Within r2SCAN meta-GGA, Y2B3C (Pmm2) is found to have a resistivity times mean free path along worst axis of 18.3 ×10⁻¹⁶ Ω m². Within r2SCAN meta-GGA, ScHfNi2 (Amm2) is found to have a resistivity times mean free path along worst axis of 16.9 ×10⁻¹⁶ Ω m².